Compound, Space group, System, Functional, Remark, Result
orthorhombic ordered Cd₀.₅Zn₀.₅Te, Pmm2, "(001) biaxial strain, ε = +2%", PBEsol, -, lowest Γ-point phonon frequency excluding acoustic modes (imaginary reported as negative) 28.81 cm^-1
FeS, P63/mmc, -, r2SCAN, -, lowest Γ-point phonon frequency excluding acoustic modes (imaginary reported as negative) 36.47 cm^-1
CuAl2-type FeGe₂, -, P = 3 GPa, HSE06, doubtful, lowest Γ-point phonon frequency excluding acoustic modes (imaginary reported as negative) 135.3 cm^-1
orthorhombic ordered In₀.₈Al₀.₂P₀.₈Sb₀.₂, Imm2, "uniaxial [010] strain of +1.5%, laterally clamped", r2SCAN, -, lowest Γ-point phonon frequency excluding acoustic modes (imaginary reported as negative) 40.30 cm^-1
trigonal Mg2 Sn1 Y3, P3̄m1, -, PBEsol, -, lowest Γ-point phonon frequency excluding acoustic modes (imaginary reported as negative) 76.65 cm^-1
tetragonal Ca1 N1 Pt1, P4₂/mmc, "(110) biaxial strain, ε = +3%", PET-MAD-S 1.6 (machine-learned potential), -, lowest Γ-point phonon frequency excluding acoustic modes (imaginary reported as negative) 46.96 cm^-1
cubic Ba2 Fe1 In1 O6, Fm3̄m, -, HSE06, not the ground state, lowest Γ-point phonon frequency excluding acoustic modes (imaginary reported as negative) 120.3 cm^-1
InGaSe2, R3m, -, HSE06+D3(BJ), -, lowest Γ-point phonon frequency excluding acoustic modes (imaginary reported as negative) 22.38 cm^-1
tetragonal Mn2 Pd1 Sc3, P4/mmm, -, HSE06, -, lowest Γ-point phonon frequency excluding acoustic modes (imaginary reported as negative) 92.23 cm^-1
hexagonal Ag1 Au1 K2 Te2, P6̄m2, -, HSE06, -, lowest Γ-point phonon frequency excluding acoustic modes (imaginary reported as negative) 30.56 cm^-1
tetragonal Mo1 Ta3 W4, P4/mmm, -, PBEsol, -, lowest Γ-point phonon frequency excluding acoustic modes (imaginary reported as negative) 60.32 cm^-1; phonon-limited in-plane resistivity ρab at room temperature 3.935 uOhm cm; phonon-limited electrical resistivity ρc at room temperature 4.984 uOhm cm; EPC constant λ 0.203; electron mean free path at room temperature 21.65 nm
triclinic Al1 Na1 Se3 Sn1 Te1, P1, P = 2 GPa, PBEsol, -, lowest Γ-point phonon frequency excluding acoustic modes (imaginary reported as negative) 44.29 cm^-1; mean electronic dielectric constant ε∞ 7.299; mean long-wavelength refractive index 2.702
tetragonal Pb1 Se1 Sn4 Te4, I4mm, -, PBEsol, -, lowest Γ-point phonon frequency excluding acoustic modes (imaginary reported as negative) -56.80 cm^-1
SrCd4, I4/mmm, on the lattice of SrIn4, HSE06, -, lowest Γ-point phonon frequency excluding acoustic modes (imaginary reported as negative) 28.66 cm^-1
Sb2Se5, C2/c, -, MACE-MPA-0 (machine-learned potential), -, lowest Γ-point phonon frequency excluding acoustic modes (imaginary reported as negative) 23.53 cm^-1
trigonal ordered Sn₀.₅Ge₀.₅, P3̄m1, P = 4 GPa, GFN1-xTB (tight binding), -, lowest Γ-point phonon frequency excluding acoustic modes (imaginary reported as negative) -29.11 cm^-1